Calculated properties

orthorhombic Ni2SiP (P212121)
functional: DFT-PBE
unit cell volume: 205.0 Å³
number of formula units Z: 4

orthorhombic AuAgGa2 (Cmcm)
functional: hybrid DFT (HSE06)
volume of the conventional unit cell (Z = 4): 282.6 Å³

orthorhombic Sr2CaONF (Pnma)
functional: hybrid DFT (HSE06)
conventional cell volume (Z = 4): 412.3 Å³

Rb2UI6 (P21/c)
functional: r2SCAN+U
cell volume: 862.7 Å³
number of formula units Z: 2
volume per atom: 47.93 Å³

monoclinic Na3Ti2CoO6 (C2/m)
functional: SevenNet-0 (machine-learned potential)
unit cell volume (Z = 2): 259.8 Å³

trigonal Sn5SSe8Te (P3m1)
functional: r2SCAN+D3(BJ)
unit-cell volume: 397.9 Å³
number of formula units Z: 1

tetragonal CaCo2P2 (I4/mmm)
functional: PET-OMat-S (machine-learned potential)
unit-cell volume: 141.8 Å³
number of formula units Z: 2

trigonal Ga2AsSb (P3m1)
functional: DFT-PBE
unit-cell volume: 107.8 Å³
number of atoms in the cell: 4